compound, space group, functional, cell volume V [Å³], number of atoms in the cell, volume per atom [Å³]
PdAg2Al6 intermetallic, Immm, r2SCAN meta-GGA, 324.2, 18, 18.01